- CeAg2O3 (#12): r²SCAN modulus of rigidity 11 GPa, Young's modulus (Y) 31 GPa
- FeSCl7 (P21/c): r2SCAN+U+rVV10 electron m* at 16° relative to [10−1] 7.4 mₑ, electron effective mass me* along the b direction 18 mₑ
- BaSr3Ca4Sb4 (#38): PET-OMat-S (machine-learned potential) volume 35.9 Å³ per atom
- Sc2TeSe2 (#71): PBEsol, with HSE06's band energies ambipolar mobility 120 cm² V⁻¹ s⁻¹
- Rb2YNpS4 (P2/m): r2SCAN+rVV10 net magnetization 0.00 μB per atom
- HgMg3S3Te (#156): MACE-MPA-0 (machine-learned potential) bulk modulus B0 47 GPa
- VNiGe (Pnma): r²SCAN N_3d(EF) of V in states/(eV·V atom) 0.26, N_3d(EF) of Ni in states/(eV·Ni atom) 0.13, N_4s(EF) of Ge in states/(eV·Ge atom) 0.002, N_4p(EF) of Ge in states/(eV·Ge atom) 0.044
- Y2Ru2In (#127): r²SCAN Y 4d electron count per atom (filled states) 1.9, DOS-weighted average of E − EF over occupied Y 4d states -2.24 eV, Ru 4d electron count per atom (filled states) 7.5, DOS-weighted average of E − EF over occupied Ru 4d states -2.01 eV, In 5s electron count per atom (filled states) 1.1, DOS-weighted average of E − EF over occupied In 5s states -6.28 eV